Simulation summary

Q: What does HSE06+D3(BJ) give for Cd5HgS4Se2 in C2, monoclinic (remark: doubtful: it includes the strain energy of another functional's geometry)?
A: The ΔH_mix relative to Hg3S2Se (C2) and Cd3S2Se (C2) is 7.665 meV/atom.